## strontium metavanadate (space group C2/m, monoclinic), point defect Va_Sr
r2SCAN with HSE06 band edges results
remark: The perfect crystal gains by a distortion that a defect or a carrier set off in another calculation, so it is probably unstable at 0 K, and these numbers are for the undistorted form
ZPL (e⁻ capture at q = +2): 2.21 eV
reorganisation energy λ for electron capture by a centre of charge +2: 0.95 eV
luminescence band maximum for radiative capture of an electron by the defect with charge +2: 1.26 eV
full width at half maximum of the emission band at 300 K for electron capture at charge +2: 0.58 eV

## CaMn2Bi2 (space group P21/m, monoclinic), (100) surface, Ca termination above 2 Bi, from the bulk band edges
DFT (r2SCAN) results
surface ionisation energy: 1.92 eV

## ordered In1.5Al0.5F3 (space group Fmmm, orthorhombic)
r2SCAN+SOC results
remark: The undoped crystal's own electrons and holes change the coefficient by 10 μV/K or more up to 10¹⁸ per cm³ at 900 K, and the second set's often at heavier doping and lower temperature too. Those values hang on the gap, and on giving electrons and holes the same relaxation time. r2SCAN usually makes a gap too narrow. HSE06 gives these bands a gap of 1.75 eV
intrinsic conductivity per unit relaxation time (σ/τ) at T = 600 K: 6.2e-05 ×10¹⁸ per Ω m s
intrinsic conductivity per unit relaxation time (σ/τ) at T = 900 K: 0.0069 ×10¹⁸ per Ω m s

## κ-aluminum oxide, p-type transport
r2SCAN+SOC results
remark: The holes are so heavy that they may hop rather than move in bands, which the calculation assumes
maximum power factor divided by relaxation time at 300 K: 12 ×10¹⁰ W/(m K² s)
maximum power factor divided by relaxation time at 600 K: 13 ×10¹⁰ W/(m K² s)
maximum power factor divided by relaxation time at 900 K: 12 ×10¹⁰ W/(m K² s)

## potassium nickel trichloride (space group Pm-3m, cubic), cell parameters taken from KHgCl3
HSE03 results
max. atomic spin moment m_s: 1.782 Bohr magnetons

## MgNiP2O7 (space group C2, monoclinic)
r2SCAN+U results
phonon cutoff frequency: 1234 1/cm
highest zone-center longitudinal optical phonon frequency: 1233 1/cm
arithmetic mean of the phonon frequencies: 501 1/cm
first-moment Debye temperature: 961 K
widest phononic band gap: 200 1/cm
zero-point vibrational energy: 93.2 meV/atom

## Na2CaNpO4 (space group P2/m, monoclinic)
r2SCAN+U results
cell volume per atom: 14.2 Å³/atom

## Sr2Pd6AuGe (space group C2/m)
DFT (r2SCAN) results
optical reflectivity R at 450 nm: 52 %
optical reflectivity R at 550 nm: 56 %
optical reflectivity R at 633 nm: 53 %
optical reflectivity R at 650 nm: 53 %

## aluminum nitride, Zn_Al-Zr_Al associate
PBE0 results
binding energy (> 0 is attractive) for Zn_Al⁰ + Zr_Al⁺¹ → (Zn_Al-Zr_Al)⁺¹: 0.17 eV
binding energy (> 0 is attractive) for Zn_Al⁻¹ + Zr_Al⁺¹ → (Zn_Al-Zr_Al)⁰: 0.65 eV
binding energy (> 0 is attractive) for Zn_Al⁻¹ + Zr_Al⁰ → (Zn_Al-Zr_Al)⁻¹: 0.20 eV

## eta-AuSn4 (space group Ccce, orthorhombic), +3% axial strain in the [100] direction
MVS results
calculated band-gap energy: 0.00 eV

## trigonal MgBr2 (0001)/hexagonal MoS2 (0001), coincidence cell 2
r2SCAN+rVV10 results
work of separation: 0.226 J/m2
shortest film–substrate distance: 3.50 angstrom
interface dipole barrier: -0.150 eV

## Mg11Pd4Au9 (space group Cmmm, orthorhombic)
DFT (r2SCAN) results
ΔH_f: -0.59 eV per atom